compound  symmetry  functional  result
MgNbCu₄  F-43m, no. 216  HSE  cell volume V 335.8 Å³; number of formula units Z 4; volume per atom 13.99 Å³
GeSi₂  Imm2, no. 44  GGA-PBEsol  unit-cell volume (Z = 4) 250.0 Å³
tin monoxide  P6₃mc, no. 186  r2SCAN+rVV10+SOC  conventional cell volume (Z = 4) 150.6 Å³
MgGeO₂(OH)₂  P2₁, no. 4  r2SCAN+rVV10  conventional cell volume (16 atoms) 124.0 Å³; volume per atom 7.750 Å³